1. AgCu2Al4 in Fmm2: HSE06 hybrid DFT unit cell volume 421.3 Å³, number of atoms in the cell 28
2. galena (PbS): r2SCAN meta-GGA cell volume V 213.2 Å³, number of atoms in the cell 8
3. ordered Sc0.5In0.5N in R-3m: MACE-MPA-0 (machine-learned potential) unit cell volume (hexagonal axes, 12 atoms) 146.1 Å³
4. RuCu in P-6m2: DFT (PBEsol) volume of the unit cell (Z = 1) 25.30 Å³
5. EuB6 in Pm-3m: PET-OMat-S (machine-learned potential) unit cell volume (Z = 1) 71.99 Å³
6. C40 NbSi2: DFT-LDA unit cell volume (9 atoms) 128.7 Å³, volume per atom 14.30 Å³
7. RuNF2 in P21/c: r2SCAN+rVV10 cell volume V (Z = 8) 372.8 Å³
8. La2Se3 in C2/c: PET-MAD-S 1.6 (machine-learned potential) volume of the conventional unit cell 689.2 Å³, number of formula units Z 4
9. Mo3WSe8 in Imm2: rev-vdW-DF2 unit-cell volume 492.6 Å³, number of formula units Z 2
10. NbZnNO in P4/nmm: HSE06 hybrid DFT unit-cell volume (Z = 2) 86.14 Å³
11. Zn2SeTe in P-4m2: DFT-LDA unit cell volume 98.05 Å³, number of formula units Z 1
12. Ba2CdB6O12 in R-3: PET-OMat-S (machine-learned potential) unit-cell volume (hexagonal axes, Z = 3) 807.4 Å³, volume per atom 12.82 Å³
13. L12 Ni3Si: PBE+D3 cell volume V (Z = 1) 41.60 Å³
14. hexagonal close-packed Ir: MACE-MPA-0 (machine-learned potential) unit cell volume 28.89 Å³, number of atoms in the cell 2, volume per atom 14.44 Å³
15. LiMgRuSn in F-43m: r2SCAN meta-GGA volume of the conventional unit cell 258.4 Å³, number of atoms in the cell 16
16. ZrGeO4 in I-4m2: DFT (PBEsol) unit cell volume 149.5 Å³, number of formula units Z 2
17. LiLaAgTe4 in P4/nmm: r2SCAN+rVV10 conventional cell volume 399.3 Å³, number of formula units Z 2
18. Sc4IrPd3 in P4/mmm: r2SCAN+SOC volume of the conventional unit cell 140.1 Å³, number of atoms in the cell 8
19. In3Ni2 in Immm: DFT-LDA unit-cell volume (10 atoms) 172.5 Å³, volume per atom 17.25 Å³
20. La2Mg4NiPd in Amm2: r2SCAN meta-GGA unit cell volume 369.4 Å³, number of atoms in the cell 16
21. SbSe2 in P-1: rev-vdW-DF2 volume of the conventional unit cell 170.2 Å³, number of formula units Z 2
22. CsZnGaF6 in Imma: r2SCAN0 unit-cell volume 541.4 Å³, number of atoms in the cell 36
23. AlGa3PBi2Sb in Cm: DFT (PBEsol) conventional cell volume 442.5 Å³, number of formula units Z 2
24. Al4Sb3N in P-43m: PET-OMat-S (machine-learned potential) unit cell volume 188.3 Å³, number of atoms in the cell 8
25. TiSnSe4 in P2/m: rVV10 volume of the conventional unit cell 150.6 Å³, number of atoms in the cell 6, volume per atom 25.11 Å³
26. Ni5Tl2Ga in I4/mmm: r2SCAN meta-GGA conventional cell volume 252.0 Å³, number of atoms in the cell 16
27. BiICl2 in Cmcm: r2SCAN+rVV10 unit cell volume (16 atoms) 467.4 Å³
28. MgZr in P-3m1: EAM (force field) unit cell volume (4 atoms) 89.61 Å³
29. Cs2K2ZnAl3Si4 in Cmm2: r2SCAN meta-GGA cell volume V (Z = 2) 682.6 Å³
30. Cs2NbO3F in I4mm: HSE06 hybrid DFT conventional cell volume 264.0 Å³, number of formula units Z 2
31. ErPdGa5 in P4/mmm: r2SCAN meta-GGA volume of the conventional unit cell 126.5 Å³, number of formula units Z 1
32. quartz-type GeO2: MACE-MPA-0+D3(BJ) (machine-learned potential) unit cell volume 123.9 Å³, number of atoms in the cell 9